Hg$_{5}$Sn$_{3}$ [P4/mmm]
functional: r2SCAN
volumetric mass density: 11.10 g/cm³
average distance from each atom to its closest neighbor: 3.229 angstrom
a-axis lattice constant: 3.373 angstrom
lattice constant c: 17.86 angstrom
mean bond length between the Hg site and its 12 nearest neighbours: 3.294 angstrom

Sr$_{2}$CuO$_{3}$ [Immm]
functional: r2SCAN
volumetric mass density: 5.48 g/cm³
energy above the convex hull of competing phases: -32 meV/atom
E$_{coh}$ per atom: 4.99 eV atom⁻¹

La5Te7 [C2/m]
functional: r2SCAN
volumetric mass density: 5.91 g/cm³
energy above the convex hull of competing phases: 27 meV/atom
E$_{coh}$ per atom: 4.81 eV atom⁻¹
DOS at the Fermi level: 0.18 per eV per atom

Ge2Sn4SiC [Amm2]
functional: r2SCAN
volumetric mass density: 5.460 g/cm³
average distance from each atom to its closest neighbor: 2.335 angstrom
a-axis lattice constant: 4.124 angstrom
b lattice parameter: 8.252 angstrom
lattice constant c: 11.80 angstrom
mean Si–neighbor distance (2 nearest neighbors): 2.508 angstrom

Ba$_{2}$NbMoO$_{6}$ [Pm$\bar{3}$m]
functional: r2SCAN
volumetric mass density: 6.81 g/cm³
energy above the convex hull of competing phases: 16 meV/atom
E$_{coh}$ per atom: 6.23 eV atom⁻¹
DOS at the Fermi level: 0.11 per eV per atom

Fe$_{2}$AlSe$_{2}$ [I4/mmm]
functional: PBEsol
volumetric mass density: 5.767 g/cm³
average distance from each atom to its closest neighbor: 2.575 angstrom
a-axis lattice constant: 3.512 angstrom
lattice constant c: 13.85 angstrom
mean bond length between the Al site and its 12 nearest neighbours: 3.191 angstrom

Re$_{2}$RuZn$_{2}$P$_{3}$ [Pm]
functional: r2SCAN+rVV10
volumetric mass density: 9.98 g/cm³
energy above the convex hull of competing phases: 216 meV/atom
E$_{coh}$ per atom: 4.77 eV atom⁻¹
DOS at the Fermi level: 0.51 per eV per atom

a-Ge$_{0.36}$As$_{0.2}$Se$_{0.44}$
functional: r2SCAN+rVV10
remark: a learned potential made the glass
gravimetric density: 4.629 g/cm³
Young modulus: 28.096 GPa
average coordination number: 2.927
bond length (mean): 2.442 angstrom
ΔE$_{f}$: -0.091 eV atom⁻¹

Cu$_{2}$Au$_{4}$ZnIn [R$\bar{3}$m]
functional: r2SCAN
volumetric mass density: 14.2 g/cm³

CuHgF$_{5}$ [C2/c]
functional: r2SCAN+U
volumetric mass density: 6.16 g/cm³
energy above the convex hull of competing phases: 13 meV/atom

GeRu$_{2}$O$_{7}$ [C2/c]
functional: r2SCAN+U
volumetric mass density: 6.29 g/cm³
energy above the convex hull of competing phases: 78 meV/atom

amorphous Ta52Si28Hf20 oxide
functional: r2SCAN+rVV10
remark: a learned potential made the glass
specific mass: 6.38 g/cm³

FeSO$_{4}$·2H$_{2}$O [Pccn]
functional: r2SCAN+U
volumetric mass density: 2.80 g/cm³

CaZn$_{2}$In [Fm$\bar{3}$m]
functional: r2SCAN
volumetric mass density: 5.854 g/cm³
average distance from each atom to its closest neighbor: 2.974 angstrom
a-axis lattice constant: 6.869 angstrom
mean bond length between the Zn site and its 8 nearest neighbours: 2.974 angstrom

Mo3ReO12 [Pc]
functional: r2SCAN+U
volumetric mass density: 5.12 g/cm³
energy above the convex hull of competing phases: 12 meV/atom
DOS at the Fermi level: 0.07 per eV per atom

ZrRuO4 [P21/c]
functional: r2SCAN
volumetric mass density: 6.35 g/cm³
energy above the convex hull of competing phases: 51 meV/atom
E$_{coh}$ per atom: 6.31 eV atom⁻¹
DOS at the Fermi level: 0.23 per eV per atom